Calculated properties

r2SCAN predicts that CaVMnP2 (I-4m2) has an energy above the convex hull of 82 meV/atom, a cohesive energy of the solid of 4.30 eV per atom, a density of states at the Fermi level of 0.39 per eV per atom, a Sommerfeld parameter γ from the bare DOS at EF of 4.60 mJ/(mol K²) and a calculated density of 3.91 g/cm^3.
r2SCAN predicts that V4C2AsS (P-6m2) has an energy above the convex hull of 64 meV/atom, a cohesive energy of the solid of 5.70 eV per atom, a density of states at the Fermi level of 0.57 per eV per atom, a Sommerfeld parameter γ from the bare DOS at EF of 10.64 mJ/(mol K²) and a calculated density of 6.05 g/cm^3.